Calculated properties

V12NiGa3 [Pmmm] by r2SCAN → number of electrons in occupied 3d states per V atom 4.0, DOS-weighted average of E − EF over occupied V 3d states -1.59 eV, number of electrons in occupied 3d states per Ni atom 8.7, DOS-weighted average of E − EF over occupied Ni 3d states -2.70 eV, number of electrons in occupied 4s states per Ga atom 1.2, DOS-weighted average of E − EF over occupied Ga 4s states -7.36 eV
rhombohedral Cr8Ta3Ti [R3m] by r2SCAN → number of electrons in occupied 3d states per Ti atom 2.8, DOS-weighted average of E − EF over occupied Ti 3d states -1.82 eV, number of electrons in occupied 5d states per Ta atom 3.9, DOS-weighted average of E − EF over occupied Ta 5d states -2.41 eV, number of electrons in occupied 3d states per Cr atom 5.2, DOS-weighted average of E − EF over occupied Cr 3d states -2.16 eV
tetragonal Pd5MgCa4 [P4/mmm] by r2SCAN → number of electrons in occupied 4d states per Pd atom 9.7, DOS-weighted average of E − EF over occupied Pd 4d states -2.75 eV
triclinic Eu2B5O9(OH)·H2O [P1] by r2SCAN → number of electrons in occupied 2p states per B atom 0.9, occupied B 2p band centre relative to the VBM -9.83 eV, number of electrons in occupied 2p states per O atom 4.5, occupied O 2p band centre relative to the VBM -7.51 eV
monoclinic Co5Y8 [P2_1/c] by r2SCAN → number of electrons in occupied 4d states per Y atom 2.1, DOS-weighted average of E − EF over occupied Y 4d states -1.55 eV, number of electrons in occupied 3d states per Co atom 7.9, DOS-weighted average of E − EF over occupied Co 3d states -2.08 eV
tetragonal PtTi2ScN [I4/mcm] by r2SCAN → number of electrons in occupied 2p states per N atom 4.2, DOS-weighted average of E − EF over occupied N 2p states -4.99 eV
monoclinic Ga7Pt4Ca3 [C2/m] by r2SCAN → number of electrons in occupied 5d states per Pt atom 9.1, DOS-weighted average of E − EF over occupied Pt 5d states -3.61 eV, number of electrons in occupied 4s states per Ga atom 1.2, DOS-weighted average of E − EF over occupied Ga 4s states -6.58 eV, number of electrons in occupied 4p states per Ga atom 2.3, DOS-weighted average of E − EF over occupied Ga 4p states -3.48 eV
hexagonal Ir3MgB [P-62m] by r2SCAN → number of electrons in occupied 5d states per Ir atom 8.0, DOS-weighted average of E − EF over occupied Ir 5d states -3.47 eV, number of electrons in occupied 2p states per B atom 2.7, DOS-weighted average of E − EF over occupied B 2p states -5.29 eV
monoclinic InTlGeSe3 [P2_1/m] by r2SCAN+rVV10 → number of electrons in occupied 4s states per Ge atom 1.6, occupied Ge 4s band centre relative to the VBM -7.67 eV, number of electrons in occupied 4p states per Ge atom 2.2, number of electrons in occupied 4p states per Se atom 4.5, occupied Se 4p band centre relative to the VBM -2.85 eV
orthorhombic IrSr2C [Immm] by r2SCAN+rVV10 → number of electrons in occupied 5d states per Ir atom 8.0, DOS-weighted average of E − EF over occupied Ir 5d states -2.63 eV, number of electrons in occupied 2p states per C atom 3.6, DOS-weighted average of E − EF over occupied C 2p states -3.34 eV
DyNi4Au [F-43m] by r2SCAN → number of electrons in occupied 5d states per Dy atom 2.6, DOS-weighted average of E − EF over occupied Dy 5d states -2.78 eV, number of electrons in occupied 3d states per Ni atom 8.9, DOS-weighted average of E − EF over occupied Ni 3d states -1.59 eV, number of electrons in occupied 5d states per Au atom 9.6, DOS-weighted average of E − EF over occupied Au 5d states -4.68 eV
cubic HgY [Pm-3m] by r2SCAN → number of electrons in occupied 4d states per Y atom 2.3, DOS-weighted average of E − EF over occupied Y 4d states -2.07 eV, number of electrons in occupied 5d states per Hg atom 9.8, DOS-weighted average of E − EF over occupied Hg 5d states -7.77 eV
triclinic C13H20BNO2 [P-1] by r2SCAN+rVV10 → number of electrons in occupied 2p states per C atom 2.9, occupied C 2p band centre relative to the VBM -4.60 eV, number of electrons in occupied 1s states per H atom 0.7, occupied H 1s band centre relative to the VBM -5.18 eV, number of electrons in occupied 2p states per B atom 1.4, occupied B 2p band centre relative to the VBM -4.75 eV
C13H16N4O2 [P-1] by r2SCAN+rVV10 → number of electrons in occupied 2p states per N atom 3.9, occupied N 2p band centre relative to the VBM -4.83 eV
Gd3Ni2 [C2/m] by r2SCAN → number of electrons in occupied 5d states per Gd atom 2.2, DOS-weighted average of E − EF over occupied Gd 5d states -1.76 eV, number of electrons in occupied 4f states per Gd atom 7.0, DOS-weighted average of E − EF over occupied Gd 4f states -5.29 eV, number of electrons in occupied 3d states per Ni atom 8.9, DOS-weighted average of E − EF over occupied Ni 3d states -1.92 eV
orthorhombic Ga5Rh3La2 [Ibam] by r2SCAN → number of electrons in occupied 5d states per La atom 2.1, DOS-weighted average of E − EF over occupied La 5d states -2.48 eV, number of electrons in occupied 4f states per La atom 0.2, DOS-weighted average of E − EF over occupied La 4f states -1.68 eV, number of electrons in occupied 4d states per Rh atom 8.3, DOS-weighted average of E − EF over occupied Rh 4d states -2.38 eV
monoclinic SrB2Se4 [P2_1/c] by r2SCAN → number of electrons in occupied 2p states per B atom 2.3, number of electrons in occupied 4p states per Se atom 4.5, occupied Se 4p band centre relative to the VBM -2.72 eV
rhombohedral PaNF [R-3m] by r2SCAN → number of electrons in occupied 6d states per Pa atom 1.6, occupied Pa 6d band centre relative to the VBM -5.09 eV, number of electrons in occupied 5f states per Pa atom 1.6, occupied Pa 5f band centre relative to the VBM -2.13 eV, number of electrons in occupied 2p states per N atom 3.7, occupied N 2p band centre relative to the VBM -4.26 eV
tetragonal ZnCo3Ti2 [P4/mmm] by r2SCAN → number of electrons in occupied 3d states per Ti atom 3.0, DOS-weighted average of E − EF over occupied Ti 3d states -2.46 eV, number of electrons in occupied 3d states per Co atom 7.9, DOS-weighted average of E − EF over occupied Co 3d states -2.40 eV, number of electrons in occupied 3d states per Zn atom 10, DOS-weighted average of E − EF over occupied Zn 3d states -7.45 eV
monoclinic Cu2RbFrTe2 [Cm] by r2SCAN+rVV10 → number of electrons in occupied 4p states per Rb atom 6.0, occupied Rb 4p band centre relative to the VBM -12.87 eV, number of electrons in occupied 3d states per Cu atom 9.8, occupied Cu 3d band centre relative to the VBM -2.92 eV, number of electrons in occupied 5s states per Te atom 1.8, occupied Te 5s band centre relative to the VBM -11.78 eV
orthorhombic MoMnTeO6 [P2_12_12] by r2SCAN+U+rVV10 → number of electrons in occupied 3d states per Mn atom 5.1, occupied Mn 3d band centre relative to the VBM -1.93 eV, number of electrons in occupied 4d states per Mo atom 3.4, occupied Mo 4d band centre relative to the VBM -4.92 eV, number of electrons in occupied 5s states per Te atom 1.4, occupied Te 5s band centre relative to the VBM -8.58 eV
Tl6ReCl12 [R-3] by r2SCAN+rVV10 → number of electrons in occupied 6s states per Tl atom 1.8, DOS-weighted average of E − EF over occupied Tl 6s states -3.43 eV, number of electrons in occupied 6p states per Tl atom 0.9, number of electrons in occupied 5d states per Re atom 4.9, DOS-weighted average of E − EF over occupied Re 5d states -3.80 eV, number of electrons in occupied 3p states per Cl atom 5.3
trigonal SnGaPd4La2 [P-3m1] by r2SCAN → number of electrons in occupied 5d states per La atom 2.0, DOS-weighted average of E − EF over occupied La 5d states -2.54 eV, number of electrons in occupied 4f states per La atom 0.2, DOS-weighted average of E − EF over occupied La 4f states -2.34 eV, number of electrons in occupied 4d states per Pd atom 9.3, DOS-weighted average of E − EF over occupied Pd 4d states -3.29 eV
tetragonal Ru5Mg2GeSi2 [P4/mbm] by r2SCAN → number of electrons in occupied 3p states per Si atom 2.7, DOS-weighted average of E − EF over occupied Si 3p states -4.34 eV
tetragonal ScBa2O3Cl [P4/nmm] by r2SCAN → number of electrons in occupied 5p states per Ba atom 6.0, occupied Ba 5p band centre relative to the VBM -10.80 eV, number of electrons in occupied 3d states per Sc atom 1.3, occupied Sc 3d band centre relative to the VBM -1.80 eV, number of electrons in occupied 2p states per O atom 5.2, occupied O 2p band centre relative to the VBM -1.30 eV
hexagonal ScO (scandium(II) oxide) [P6_3/mmc] by r2SCAN → number of electrons in occupied 3d states per Sc atom 1.7, DOS-weighted average of E − EF over occupied Sc 3d states -3.74 eV, number of electrons in occupied 2p states per O atom 5.0, DOS-weighted average of E − EF over occupied O 2p states -6.86 eV
orthorhombic Na2Rb2SiO4 [Pbca] by r2SCAN → number of electrons in occupied 4p states per Rb atom 5.9, occupied Rb 4p band centre relative to the VBM -9.65 eV, number of electrons in occupied 3p states per Si atom 0.9, occupied Si 3p band centre relative to the VBM -3.01 eV, number of electrons in occupied 2p states per O atom 5.3, occupied O 2p band centre relative to the VBM -1.48 eV
orthorhombic ScGe (scandium monogermanide) [Cmcm] by r2SCAN → number of electrons in occupied 3d states per Sc atom 1.9, DOS-weighted average of E − EF over occupied Sc 3d states -1.85 eV, number of electrons in occupied 4s states per Ge atom 1.4, DOS-weighted average of E − EF over occupied Ge 4s states -9.00 eV, number of electrons in occupied 4p states per Ge atom 3.1, DOS-weighted average of E − EF over occupied Ge 4p states -3.06 eV
hexagonal CdKSeF [P6_3mc] by r2SCAN+rVV10 → number of electrons in occupied 2p states per F atom 5.8, occupied F 2p band centre relative to the VBM -3.28 eV
trigonal CsYS2O8 [P-3] by r2SCAN → number of electrons in occupied 2p states per O atom 4.9, occupied O 2p band centre relative to the VBM -2.51 eV
Ba2PdInO6 [Fm-3m] by r2SCAN → number of electrons in occupied 5p states per Ba atom 5.9, DOS-weighted average of E − EF over occupied Ba 5p states -10.33 eV, number of electrons in occupied 4d states per Pd atom 7.7, DOS-weighted average of E − EF over occupied Pd 4d states -4.20 eV, number of electrons in occupied 5s states per In atom 0.5, DOS-weighted average of E − EF over occupied In 5s states -5.92 eV
monoclinic AlLa2Ge6 [C2/m] by r2SCAN → number of electrons in occupied 4s states per Ge atom 1.3, DOS-weighted average of E − EF over occupied Ge 4s states -8.78 eV, number of electrons in occupied 4p states per Ge atom 2.7, DOS-weighted average of E − EF over occupied Ge 4p states -3.31 eV